DFT results

1. CsKSnF4 [Pnma]: r2SCAN+rVV10 cell volume (28 atoms) 576.8 Å³
2. BC8 silicon: PET-MAD-S 1.6 (machine-learned potential) cell volume 293.7 Å³, number of atoms in the cell 16, volume per atom 18.36 Å³
3. CuInSi2P4 [I-42m]: HSE06+D3 cell volume 302.1 Å³, number of atoms in the cell 16
4. rhombohedral sodium niobate [R3c]: r2SCAN meta-GGA cell volume (hexagonal axes, Z = 6) 358.5 Å³
5. KCuNbN2 [P-4m2]: DFT-LDA cell volume (Z = 1) 80.33 Å³
6. Hf2Nb2CN3 [Pmmm]: DFT-LDA cell volume 87.40 Å³, number of atoms in the cell 8, volume per atom 10.93 Å³
7. tin [R-3]: DFT (PBEsol) cell volume (hexagonal axes) 724.7 Å³, number of atoms in the cell 24
8. tetragonal magnesium fluoride: DFT (PBEsol) cell volume (6 atoms) 65.88 Å³
9. LuAuGe [P63mc]: r2SCAN meta-GGA cell volume 119.6 Å³, number of formula units Z 2
10. ZnAlBSe4 [I-4]: HSE06 hybrid DFT cell volume 308.6 Å³, number of formula units Z 2
11. cubic BAs [F-43m]: DFT (PBEsol) cell volume (Z = 4) 109.3 Å³
12. AlGa3SeS3 [P3m1]: MACE-MPA-0+D3(BJ) (machine-learned potential) cell volume 182.6 Å³, number of formula units Z 1, volume per atom 22.83 Å³
13. Fr9BiSb2 [Immm]: DFT (PBEsol) cell volume (Z = 2) 1200 Å³
14. Mo2C [Pbcn]: DFT (PBE) cell volume (12 atoms) 149.9 Å³
15. Sn2TeO5 [P-42_1c]: DFT (PBEsol) cell volume 1082 Å³, number of atoms in the cell 64
16. NiO [P42/mmc]: DFT (PBEsol) cell volume 38.31 Å³, number of formula units Z 2